DFT results

GeZr3 (space group P4_2/n, no. 86), (201) surface | r²SCAN | surface energy γ 1.90 J/m^2
CuHf4Si4 (space group C2/m, no. 12), (20-1) surface | r²SCAN | surface energy γ 1.86 J/m^2
CeLi3Sb2 (space group P-3m1, no. 164), (10-10) surface, film thickness 3.9 Å | r²SCAN | surface energy γ 0.94 J/m^2
CaCu5O12V2 (space group C2, no. 5), (10-1) surface | r²SCAN | surface energy γ 0.65 J/m^2
NbPtSi (space group Pnma, no. 62), (110) surface, film thickness 9.8 Å | MACE-MPA-0 (machine-learned potential) | surface energy γ 2.04 J/m^2
Y5AsSb4 (space group I4/mmm), (110) surface, 12.1 Å film | SevenNet-0 (machine-learned potential) | surface energy γ 0.53 J/m^2
TaV2Mo2C3 (space group I4/mmm), (112) surface | GGA-PBEsol | surface energy γ 2.40 J/m^2
B20 ruthenium monosilicide, (221) surface | r²SCAN (remark: may be polar) | surface energy γ 2.49 J/m^2
Ga4NiTi5 (space group P4/mmm, no. 123), (110) surface, film thickness 3.9 Å | HSE (remark: doubtful: it includes the strain energy of another functional's geometry) | surface energy γ 1.48 J/m^2
Cu2Hf3Os (space group P-3m1, no. 164), (10-10) surface | GGA-PBEsol | surface energy γ 2.04 J/m^2
G-phase Ni16Si7V6, (100) surface | r²SCAN | surface energy γ 2.42 J/m^2
C3Te2Y6 (space group C2/m, no. 12), (001) surface | r²SCAN | surface energy γ 0.72 J/m^2